According to PET-OMat-S (machine-learned potential), tetragonal Ti₂CuAl [P4/mmm] has a G_VRH of 48.41 GPa, a Hill Young's modulus EH of 127.4 GPa, a c11 of 150.6 GPa, a c12 of 92.89 GPa, a c13 of 100.8 GPa and a c33 of 146.6 GPa. At the r²SCAN level, monoclinic Si₂B₂ON₄ [C2] shows a mass per unit volume of 2.32 g/cm3, a signed distance to the hull of all other phases (positive above) of 71 meV per atom and a cohesion energy of 6.42 eV atom⁻¹. At the HSE06 with spin-orbit coupling level, defect chalcopyrite CdAl₂Te₄ shows an offset of the lowest direct bandgap above the fundamental bandgap (HSE06 hybrid functional with spin–orbit interaction) of 0.00 eV and an Eg(HSE06) − Eg(HSE06+SOC) of 0.30 eV. According to HSE06, BiScF6 [R-3] has a theoretical energy gap of 6.81 eV. According to r²SCAN, cubic Ba₂PtTe [Fm3̄m] has a mass per unit volume of 7.45 g/cm3, a signed distance to the hull of all other phases (positive above) of 218 meV per atom and a cohesion energy of 4.30 eV atom⁻¹. Experimentally, SrF2 (Fm-3m) has a highest zone-centre phonon of 383 cm⁻¹ (fluorite, 300 K). According to PBEsol, cubic strontium fluoride (remark: without LO-TO splitting) has a highest Γ-point phonon frequency of 283 cm-1. According to rigid-ion Morse (force field), rhombohedral ordered Mg₀.₅Zn₀.₅O [R3m] has a lowest zone-centre optic mode frequency (negative when imaginary) of 112.0 cm-1. At the PBEsol level, cubic TiAu₂Al [Fm3̄m] (in the unit cell of TiCu₂Al) shows an average nearest-neighbor distance ⟨dNN⟩ of 2.581 Å and an average distance from the Au site to its 8 nearest neighbors of 2.581 Å. At the WC level, zircon-type ZrSiO₄ shows a hole conductivity effective mass (directional harmonic mean) of 2.268 m_e. At the r²SCAN level, rhombohedral KAcO₂ [R3̄m] (remark: without LO-TO splitting) shows a highest Γ-point phonon frequency of 396 cm-1. At the r²SCAN level, tetragonal TlSiTe₂ [I4̄2m] shows a mass per unit volume of 5.38 g/cm3, a signed distance to the hull of all other phases (positive above) of 50 meV per atom and a cohesion energy of 3.02 eV atom⁻¹. According to LDA, Mo2NP [P-6m2] has a theoretical energy gap of 0.00 eV.